Simulation summary

1. monoclinic Sr₂AlRu₂VO₁₀ (C2, no. 5): DFT (r2SCAN) magnetic moment 0.00 μB/formula unit